1. Sr2Pt6GeAs (C2/m, No. 12): r2SCAN magnitude of e²qQ/h at the Ge site 41.9 MHz, highest Ge NQR frequency 6.98 MHz, electric field gradient V_zz at As 3.42 ×10²¹ V/m², quadrupole asymmetry parameter for arsenic 0.19, magnitude of e²qQ/h at the As site 25.7 MHz, highest As NQR frequency 12.9 MHz
2. SrSmInBr6 (P-31c, No. 163): r2SCAN+rVV10 magnitude of e²qQ/h at the In site 17.7 MHz, highest In NQR frequency 2.95 MHz, electric field gradient V_zz at Br -8.15 ×10²¹ V/m², quadrupole asymmetry parameter for bromine 0.81, magnitude of e²qQ/h at the Br site 60.8 MHz, highest Br NQR frequency 33.5 MHz
3. Hf3Ti3GaSb2 (P-62m, No. 189): r2SCAN magnitude of e²qQ/h at the Ti site 4.29 MHz, highest Ti NQR frequency 0.894 MHz, electric field gradient V_zz at Ga -5.68 ×10²¹ V/m², quadrupole asymmetry parameter for gallium 0.00, magnitude of e²qQ/h at the Ga site 23.5 MHz, highest Ga NQR frequency 11.7 MHz
4. PbCdGe2Cl8 (P-1): r2SCAN+rVV10 magnitude of e²qQ/h at the Ge site 35.7 MHz, highest Ge NQR frequency 5.55 MHz
5. ordered Ta0.5Nb0.5Pd2 (Pmmm, No. 47): r2SCAN magnitude of e²qQ/h at the Nb site 26.9 MHz, highest Nb NQR frequency 4.28 MHz
6. La4TaN5 (I4): r2SCAN magnitude of e²qQ/h at the Ta site 2853 MHz, highest Ta NQR frequency 611 MHz
7. Rb3Sr2CaCl9 (P-3m1): r2SCAN+rVV10 magnitude of e²qQ/h at the Ca site 0.151 MHz, highest Ca NQR frequency 0.032 MHz
8. Ti4CuGaC2 (P-6m2): r2SCAN magnitude of e²qQ/h at the Ga site 63.7 MHz, highest Ga NQR frequency 31.9 MHz, electric field gradient V_zz at C 0.21 ×10²¹ V/m², quadrupole asymmetry parameter for carbon 0.00
9. ZrCuGeP (P4/nmm): r2SCAN magnitude of e²qQ/h at the Cu site 5.85 MHz, highest Cu NQR frequency 2.92 MHz, electric field gradient V_zz at Ge -14.1 ×10²¹ V/m², quadrupole asymmetry parameter for germanium 0.00, magnitude of e²qQ/h at the Ge site 66.8 MHz, highest Ge NQR frequency 11.1 MHz
10. CoMnS4 (P21/c): r2SCAN magnitude of e²qQ/h at the Mn site 39.3 MHz, highest Mn NQR frequency 11.2 MHz
11. SiPI (Pca21, No. 29): r2SCAN+rVV10 magnitude of e²qQ/h at the I site 1225 MHz, highest I NQR frequency 367 MHz
12. layered perovskite K2MnF4: r2SCAN+U magnitude of e²qQ/h at the Mn site 7.37 MHz, highest Mn NQR frequency 2.21 MHz
13. SrNiPu2N4 (Cmcm, No. 63): r2SCAN magnitude of e²qQ/h at the Ni site 20.9 MHz, highest Ni NQR frequency 10.8 MHz
14. La4GeBi2 (I-42d, No. 122): r2SCAN+rVV10 magnitude of e²qQ/h at the Ge site 30.3 MHz, highest Ge NQR frequency 5.05 MHz, electric field gradient V_zz at Bi -15.8 ×10²¹ V/m², quadrupole asymmetry parameter for bismuth 0.85, magnitude of e²qQ/h at the Bi site 161 MHz, highest Bi NQR frequency 25.1 MHz
15. BaLaGaSe4 (P21/m): r2SCAN+rVV10 magnitude of e²qQ/h at the La site 46.5 MHz, highest La NQR frequency 8.94 MHz, electric field gradient V_zz at Ga -1.15 ×10²¹ V/m², quadrupole asymmetry parameter for gallium 0.20, magnitude of e²qQ/h at the Ga site 4.74 MHz, highest Ga NQR frequency 2.39 MHz
16. Ba4CaLa3Te8 (R-3m): r2SCAN+rVV10 magnitude of e²qQ/h at the La site 5.35 MHz, highest La NQR frequency 1.13 MHz
17. Na3In3GeI8 (R-3m): r2SCAN+rVV10 magnitude of e²qQ/h at the In site 35.7 MHz, highest In NQR frequency 5.74 MHz, electric field gradient V_zz at Ge -0.035 ×10²¹ V/m², quadrupole asymmetry parameter for germanium 0.00, magnitude of e²qQ/h at the Ge site 0.166 MHz, highest Ge NQR frequency 0.028 MHz
18. CrHfSe4 (P2/m, No. 10): r2SCAN+rVV10 magnitude of e²qQ/h at the Hf site 560 MHz, highest Hf NQR frequency 120 MHz
19. MgCrAu6 (P4/mmm, No. 123): r2SCAN magnitude of e²qQ/h at the Cr site 0.486 MHz, highest Cr NQR frequency 0.243 MHz
20. Ga2PaBr6 (R-3, No. 148): r2SCAN+rVV10 magnitude of e²qQ/h at the Br site 30.8 MHz, highest Br NQR frequency 17.1 MHz
21. Zr5BiAs2 (I4/mcm, No. 140): r2SCAN magnitude of e²qQ/h at the As site 37.7 MHz, highest As NQR frequency 19.6 MHz
22. Cu2InAlSe2S2 (P1, No. 1): r2SCAN magnitude of e²qQ/h at the Al site 1.62 MHz, highest Al NQR frequency 0.451 MHz
23. Sr2Ag3Sn4Ge (P-4m2): r2SCAN magnitude of e²qQ/h at the Ge site 37.6 MHz, highest Ge NQR frequency 6.27 MHz
24. CaGa2S4 (Cccm): r2SCAN magnitude of e²qQ/h at the Ga site 15.3 MHz, highest Ga NQR frequency 7.93 MHz